First-principles data

Crystal & Space group & System & Method & Remark & Result \\
\hline
LaO$_{6}$PuRb$_{2}$ & Fm$\bar{3}$m, #225 & - & r²SCAN+U & - & E$_{hull}$ 2 meV atom⁻¹; density 6.31 g/cm³ \\
BFe$_{4}$Zr & P6/mmm, #191 & - & DFT-r2SCAN & - & imaginary part of the interband dielectric function at 3 eV 16; imaginary part of the interband dielectric function at 5 eV 8.4 \\
CGe$_{3}$Si$_{4}$ & Cm, #8 & - & DFT-HSE06 & - & calculated energy band gap 0.00 eV \\
indium orthoborate & Pnma, #62 & - & DFT-r2SCAN & - & closest B–O contact distance 1.37 angstrom; closest In–O contact distance 2.15 angstrom \\
La3Ir2 & R-3c & - & DFT-r2SCAN & - & closest La–Ir contact distance 2.91 angstrom \\
CsF$_{6}$Sn$_{2}$Tl & Amm2, #38 & - & r²SCAN+rVV10 & - & formation enthalpy -2.48 eV per atom \\
Co$_{3}$SiY$_{2}$ & R$\bar{3}$m, #166 & - & DFT-r2SCAN & the magnetic order is undecided & maximum local magnetic moment 1.28 Bohr magnetons; J$_{s}$ 0.34 T; Fermi-level spin polarization magnitude 19 %; ferromagnetic stabilization energy relative to the lowest competing magnetic order 0.0 meV per magnetic atom \\
Hf$_{4}$S$_{5}$Se$_{5}$Ti & P3m1, #156 & under biaxial strain of +2% in the (0001) plane & rVV10 & - & E(ε) − E(0) 8.104 meV atom⁻¹; avg. in-plane stress (+ = tension) 2.669 GPa \\
NiB & Cmcm & - & DFT-r2SCAN & - & λ$_{e}$-ph 0.23; proportion of the total e-ph coupling strength λ carried by the three lowest-lying branches 36 %; superconducting critical temperature T$_{c}$ 0.00 K; T$_{c}$^aniso 0.00 K; γ (with electron-phonon mass enhancement) 1.5 mJ/(K² mol of formula units); total DOS at the Fermi level (both spins) 0.26 per eV per atom \\
ZnRhF5 & C2/c & - & DFT-HSE06 & - & calculated energy band gap 3.23 eV \\
ScNb0.9Ta0.1O4 & P2/c & random alloy & DFT-HSE06 & - & calculated E$_{g}$^SOC 5.16 eV; calculated minimum direct band gap 5.19 eV; calculated bowing parameter b of the energy gap 0.48 eV \\
Mn5Ir & Cmmm & (010) surface, ending in 2 Mn over MnIr & DFT-r2SCAN & - & γ$_{surf}$ 1.70 J m⁻² \\